First-principles data

With r2SCAN+rVV10, we obtain for monoclinic Tl3Y2PuSe6 in C2/m, No. 12 a magnetization of 0.17 T.
With DFT (r2SCAN), we obtain for triclinic Gd2Cr3S12 in P-1, No. 2 a maximum atomic magnetic moment μ_max of 6.97 μ_B, a magnetization of 0.00 T and a lowest energy among non-FM spin configurations, referenced to FM of -13 meV per magnetic atom.
Calculations on cubic Ca2CdSi in Fm-3m, No. 225 with r2SCAN+SOC yield a V/N of 24.9 Å³ per atom.
Calculations on orthorhombic La3Pd4Cu4 in Immm, No. 71 with DFT (r2SCAN) yield an imaginary part of the dielectric constant due to interband transitions at 0.5 eV of 60, an imaginary part of the dielectric constant due to interband transitions at 0.75 eV of 48, an imaginary part of the dielectric constant due to interband transitions at 1 eV of 35, an imaginary part of the dielectric constant due to interband transitions at 1.25 eV of 23, an imaginary part of the dielectric constant due to interband transitions at 1.5 eV of 21 and an imaginary part of the dielectric constant due to interband transitions at 2 eV of 17.
With DFT (r2SCAN), we obtain for monoclinic La7Zn3 in C2/m, No. 12 a V/N of 30.4 Å³ per atom.
With r2SCAN+U+rVV10, we obtain for triclinic Mo2O5F2 in P1, No. 1 a calculated energy band gap of 2.13 eV.
Calculations on FrGeAt3 in R3m with r2SCAN+rVV10 yield an electron effective mass mn* (density of states) of 0.49 m0, a Nc at 300 K of 8.5e+18 cm⁻³, an energy offset of the second conduction band from the first of 0.30 eV, an effective mass of holes of 0.17 m0, an effective hole mass for density of states calculations of 0.19 m0 and a VB effective density of states at 300 K of 2e+18 cm⁻³.
With DFT (r2SCAN), we obtain for hexagonal Mn2Ge in P6_3/mmc, No. 194 (for T = 600 K) a cubic anharmonic force as a percentage of the harmonic force at classical thermal displacements of 27, a percentage contribution of four-phonon processes to the scattering of heat-carrying phonons of 15 and a wave-like tunneling share of κL in percent of 11.
With DFT (r2SCAN), we obtain for ZrSi2 on CdZnTe2(110) an areal energy density of the interface of 0.56 J/m².
Calculations on cubic Mn2FeGa in F-43m, No. 216 (-3% biaxial strain parallel to (001)) with hybrid DFT (HSE06) yield an electronic density of states near the Fermi level (within about 0.2 eV) of 0.415 states/eV per atom, a spin polarization P close to the Fermi level of -41.68 % and a maximum spin magnetic moment on a single atom of 4.185 μ_B.
Calculations on Na3CeI6 in C2 with r2SCAN+U yield an energy separation between the spin-up and spin-down valence band maxima of 0.59 eV and an opposite-spin conduction band edge above the CBM of 0.88 eV.
Calculations on amorphous 68.4TiO2·23.7La2O3·7.9Al2O3 with r2SCAN+rVV10 (remark: a learned potential made the glass) yield a k_min(300 K) in the Cahill-Pohl model of 0.96 W m⁻¹ K⁻¹, a high-temperature minimum thermal conductivity (Cahill model) of 1.1 W m⁻¹ K⁻¹, a longitudinal elastic wave speed of 5.35 km/s and a transverse sound speed cT of 2.75 km/s.
Calculations on a hexagonal Cr3Fe3GeAs2(10-10) slab in P-62m, No. 189 (slab thickness = 5.1 Å) with PET-OMat-S (machine-learned potential) yield a surface energy per unit area of 1.65 J/m².
With r2SCAN with HSE06 band edges, we obtain for Al_Ge in zinc-blende GeSi in F-43m, No. 216 a (0/-) defect level above the top of the valence band of 0.03 eV and a (0/-) defect level below the bottom of the conduction band of 1.07 eV.
With DFT (r2SCAN), we obtain for monoclinic Sr2NdTaO6 in P2_1/c, No. 14 an energy separation ΔE to the next valence band of 0.00 eV.
Calculations on chalcopyrite magnesium silicon nitride with DFT (r2SCAN) yield a piezoelectric d coefficient for hydrostatic loading of 0.0 pC/N, a maximum shear piezoelectric coefficient of 10.2 pC/N, a max. thickness-shear k² of 6.2 % and a thin-film sensor figure of merit (FOM) under substrate clamping of 14.1 GV/m.
With DFT (r2SCAN), we obtain for Mg3MoN4 in Pmn21 a position of the strongest Raman peak of 876 cm⁻¹, an area percentage of the strongest Raman peak of 47, a Raman efficiency (strongest line) of 330 ×10⁻⁹ per cm per sr, a summed Raman efficiency ΣS_i (all peaks) of 700 ×10⁻⁹ per cm per sr and an average electronic dielectric constant of 4.88.
With DFT (r2SCAN), we obtain for cubic Hf6InSn in Pm-3, No. 200 a net magnetic moment μ of 0.10 Bohr magnetons per atom.
With r2SCAN+rVV10, we obtain for TiW(111) [bcc (111)] deposited on hexagonal C(0001) a shortest film–substrate distance of 2.19 angstrom.
With DFT (r2SCAN), we obtain for cubic LiCu3TiSe4 in P-43m, No. 215 a Vzz(Li) of 0.00 ×10²¹ V/m², a Vzz(Cu) of -1.12 ×10²¹ V/m², an EFG asymmetry parameter η at the Cu site of 0.00, a size of the Cu NMR quadrupolar coupling CQ of 5.94 MHz, a highest Cu NQR frequency of 2.97 MHz and a Vzz(Ti) of 0.00 ×10²¹ V/m².
Calculations on cubic SnNi3S4 in P-43m, No. 215 with PET-OMat-S (machine-learned potential) yield a V/N of 17.6 Å³ per atom.
Calculations on monoclinic TlCuScBr6 in C2, No. 5 with r2SCAN+U+rVV10 yield a Vzz(Tl) of -2.48 ×10²¹ V/m², an EFG asymmetry parameter η at the Tl site of 0.91, a Vzz(Cu) of -11.2 ×10²¹ V/m², an EFG asymmetry parameter η at the Cu site of 0.00, a size of the Cu NMR quadrupolar coupling CQ of 59.7 MHz and a highest Cu NQR frequency of 29.8 MHz.
With r2SCAN+rVV10, we obtain for monoclinic K2TcBr2Cl4 in C2/m, No. 12 a distance to the convex hull of 4 meV atom⁻¹, a cohesive energy (E_coh) of 3.42 eV/atom and a volumetric mass density of 3.24 g/cm3.
With hybrid DFT (HSE06), we obtain for CaYCuS3 in Cmcm a calculated energy band gap of 2.18 eV.
With hybrid DFT (HSE06), we obtain for As_Si in trigonal silicon carbide in P3m1, No. 156 (Wyckoff site 1b, x = 1/3, y = 2/3, z = 0.6) a (+/0) defect level above the top of the valence band of 2.58 eV and a (+/0) defect level below the bottom of the conduction band of 0.05 eV. Measurements on SiC (4H, P63mc) find a defect level below the conduction band of 67 meV, or 0.067 eV (for As, donor, hexagonal site, Hall effect) and a defect level below the conduction band of 127 meV (for As, donor, cubic site).
With DFT (r2SCAN), we obtain for monoclinic Li2PbGeSe4 in Cm, No. 8 a minimum Ge–Se interatomic distance of 2.35 angstrom, a minimum Li–Se interatomic distance of 2.58 angstrom and a minimum Pb–Se interatomic distance of 2.98 angstrom.
With DD-RSH-CAM, we obtain for H_i in orthorhombic Li2PdO2 in Immm, No. 71 a (+/0) defect level above the top of the valence band of 2.58 eV, a (+/0) defect level below the bottom of the conduction band of 2.27 eV, a (0/-) defect level above the top of the valence band of 3.24 eV and a (0/-) defect level below the bottom of the conduction band of 1.61 eV.
With DFT-LDA, we obtain for Li2Ca2PAs in P-6m2 a wavenumber of the lowest-lying optical phonon at the Brillouin zone centre (negative if imaginary) of 58.91 cm⁻¹.
With DFT (r2SCAN), we obtain for orthorhombic LaFeHf2N4 in Cmcm, No. 63 a minimum Fe–N interatomic distance of 1.95 angstrom, a minimum Hf–N interatomic distance of 2.13 angstrom and a minimum La–N interatomic distance of 2.46 angstrom.
Calculations on tetragonal Co2Pt3Ni2 in I4mm, No. 107 with DFT (PBEsol) yield a net magnetic moment μ of 0.84 Bohr magnetons per atom.
With r2SCAN+rVV10, we obtain for ZnSnP2(110) deposited on Ag2SO4(011) a work of separation W_sep of 1.20 J/m², a shortest film–substrate distance of 2.08 angstrom and an interface dipole potential step ΔV of 0.15 eV.
With r2SCAN+rVV10, we obtain for monoclinic TlLaSiSe4 in P2_1/m, No. 11 a heat of formation of -1.23 eV/atom.